Computed values

crystal	space group	method	result
sodium hexafluorophosphate	Fm$\bar{3}$m	PBE0	unit cell volume (Z = 4) 482.2 Å³
Bi$_{8}$GeV$_{7}$O$_{32}$	P1	r2SCAN meta-GGA	unit cell volume (Z = 2) 1270 Å³
Ag$_{4}$Sb$_{2}$O$_{5}$	Pnna	HSE06 hybrid DFT	unit cell volume (Z = 4) 763.8 Å³
Mo$_{4}$NbAl$_{3}$	P4/mmm	r2SCAN meta-GGA	unit cell volume 125.9 Å³; number of atoms in the cell 8; volume per atom 15.74 Å³
VTiSi$_{2}$	Pmc2$_{1}$	DFT (PBEsol)	unit cell volume (8 atoms) 109.2 Å³
trilithium arsenide	Pm$\bar{3}$n	r2SCAN meta-GGA	unit cell volume 116.6 Å³; number of formula units Z 2
In$_{2}$Mg$_{2}$CaBa	P$\bar{3}$m1	PET-OMat-S (machine-learned potential)	unit cell volume 191.0 Å³; number of formula units Z 1; volume per atom 31.84 Å³
SnGeSb$_{4}$Te$_{8}$	P1	SevenNet-l3i5+D3(BJ) (machine-learned potential)	unit cell volume (14 atoms) 446.5 Å³
VSc$_{2}$Te$_{5}$	R$\bar{3}$m	r²SCAN+rVV10	unit cell volume (hexagonal axes, 24 atoms) 699.8 Å³; volume per atom 29.16 Å³
Rb$_{2}$Po$_{2}$O$_{5}$	I$\bar{4}$m2	r²SCAN+rVV10	unit cell volume 719.6 Å³; number of formula units Z 4
HfZr2TiS8	I-42m	DFT (PBEsol)	unit cell volume 474.3 Å³; number of atoms in the cell 24; volume per atom 19.76 Å³
AuCd	P63/mmc	PET-OMat-S (machine-learned potential)	unit cell volume (Z = 2) 93.02 Å³